DFT (r2SCAN) run on SrWO4 (P4/nbm) finished: conventional cell volume (12 atoms) = 174.7 Å³
rigid-ion Morse (force field) run on SrZrO3 (Pnma) finished: conventional cell volume = 280.5 Å³, number of atoms in the cell = 20, volume per atom = 14.03 Å³
DFT (PBEsol) run on Ni2GeSi (Pmn2_1) finished: conventional cell volume = 99.72 Å³, number of formula units Z = 2, volume per atom = 12.47 Å³
r2SCAN+U run on KMnF5 (Immm) finished: conventional cell volume = 203.7 Å³, number of formula units Z = 2
DFT (PBE) run on PtPd3CuAl3 (P4mm) finished: conventional cell volume = 114.8 Å³, number of atoms in the cell = 8
hybrid DFT (HSE06) run on RuCo5 (Cmmm) (remark: doubtful: it relaxed to a cell whose proportions differ from the given one's by over 8%) finished: conventional cell volume (12 atoms) = 147.4 Å³
DFT (r2SCAN) run on α-NaS finished: conventional cell volume = 267.6 Å³, number of atoms in the cell = 12
hybrid DFT (HSE06) run on UAs2 (P4/nmm) finished: conventional cell volume = 132.1 Å³, number of atoms in the cell = 6